We ran PBEsol on tetragonal Pt2MgSi (I4/mmm) and found that its lowest optical phonon at the zone centre (negative if imaginary) is -40.20 cm⁻¹.

When tetragonal GaPt2Y3 (P4/mmm) is calculated with PET-OMat-S (machine-learned potential), the lowest optical phonon at the zone centre (negative if imaginary) is 48.07 cm⁻¹.